r2SCAN meta-GGA gives BaScF₆ [R-3m] a width of the hyperbolic frequency range of 1.00 eV and an average interband ε₂ between 800 and 2500 nm of 1.4.
r2SCAN meta-GGA gives Y₂NiCu₂ [C2/m] a width of the hyperbolic frequency range of 0.00 eV and an average interband ε₂ between 800 and 2500 nm of 41.
r2SCAN meta-GGA predicts that Ca2ZrRh3 [Cmmm] has a width of the hyperbolic frequency range of 0.00 eV and an average interband ε₂ between 800 and 2500 nm of 29.
r2SCAN meta-GGA predicts that Sr₃Pt₂Zn₉ [Immm] has a width of the hyperbolic frequency range of 0.00 eV and an average interband ε₂ between 800 and 2500 nm of 46.
r2SCAN meta-GGA gives Ag5Ga3 [Pmm2] a width of the hyperbolic frequency range of 0.00 eV and an average interband ε₂ between 800 and 2500 nm of 52.
r2SCAN meta-GGA predicts that Pd₂ZnIn₄ [R-3m] has a width of the hyperbolic frequency range of 0.00 eV and an average interband ε₂ between 800 and 2500 nm of 37.
r2SCAN meta-GGA predicts that YSc₃Ni₄ [R-3m] has a width of the hyperbolic frequency range of 0.00 eV and an average interband ε₂ between 800 and 2500 nm of 25.
r2SCAN meta-GGA predicts that Ni₆SiB₂ [Immm] has a width of the hyperbolic frequency range of 0.00 eV and an average interband ε₂ between 800 and 2500 nm of 50.